* intermetallic Hf₃Fe₂CuSn₃ (P-62m, #189): DFT-r2SCAN magnetic moment 0.00 μB per formula unit
* Cd₂PuLaAs₂O₂ (P4mm, #99): DFT-r2SCAN total magnetic moment per formula unit 0.00 μ_B
* MnPd2Ni6 (C2/m): DFT-PBEsol (remark: another spin order may be lower) net moment per formula unit 7.91 μB
* intermetallic MnFeNi₂ (Pmmm, #47): DFT-PBEsol (remark: not the ground state) magnetic moment 4.79 μB/formula unit